| formula | space group | system | functional | workfunction [eV] |
|---|---|---|---|---|
| (101) Ca<sub>2</sub>MgIr<sub>4</sub>Ge<sub>3</sub> surface | P-4m2 | top layer 2 Ca, then IrGe | r²SCAN | 2.43 |
| (101) BaRuRhGe<sub>2</sub> surface | I-4m2 | top layer Ge, then Ru | r²SCAN | 4.30 |
| Y2Ni2In | Cmmm | (001) surface, ending in 2 Y over Ni2In | r²SCAN | 3.19 |
| (221) orthorhombic Ti<sub>3</sub>Sn surface | - | - | r²SCAN | 3.99 |
| (110) WCr<sub>4</sub> surface | I4/m | 9.2 Å thin film | vdW-DF-C09 | 3.63 |
| (101) WNi<sub>3</sub>Zn<sub>2</sub> surface | P4/mmm | 12.9 Å thin film | GGA-PBEsol | 4.54 |
| (110) NiAl<sub>5</sub> surface | P4/mmm | 3.9 Å thin film | DFT-LDA | 4.36 |
| (001) Ta<sub>4</sub>VMn<sub>5</sub> surface | P4/mmm | top layer Ta, then Mn, Ta, Mn, Ta and Mn | r²SCAN | 4.55 |